r²SCAN with HSE06 band edges gives TiNiGa on 3C-SiC(001) (remark: this method failed its lab check) an n-type Schottky barrier height of 0.12 eV and a p-type Schottky barrier height of 2.11 eV.
PBE0 gives C9H7P3 [P-1, no. 2] a calculated smallest direct gap of 2.351 eV.
DFT-r2SCAN gives alpha-PbO2-type germanium oxide a Frohlich constant for electrons of 1.04, a polaronic binding energy of a conduction electron of 93 meV, an electron polaron mass of 0.30 m0, a hole–LO-phonon Fröhlich coupling αh of 3.64, a hole-polaron binding energy Eb of 341 meV and an average ħω_LO of 88 meV.
DFT-r2SCAN predicts that Ru2NbSi [P4/mmm] has an average volume of ruthenium atoms by Bader partitioning of 16.3 Å³, an average volume of niobium atoms by Bader partitioning of 13.3 Å³ and an average volume of silicon atoms by Bader partitioning of 10.0 Å³.